| compound | symmetry | system | theory | result |
|---|---|---|---|---|
| Cu3AsTe4 | P-43m | (111) surface, slab: large | the study of adsorption in HSE06+D4 (starting from r2SCAN's structures) | ΔE_H* (HSE06+D4) -0.21 eV; ΔE_ads(CO) at the HSE06-D4 level -0.75 eV; difference in adsorption energies (H minus CO) at the HSE06-D4 level 0.53 eV |
| MoN2Zr | Pnma, orthorhombic | (103)-oriented surface, slab: large | the study of adsorption in HSE06+D4 (starting from r2SCAN's structures) | ΔE_H* (HSE06+D4) -1.16 eV |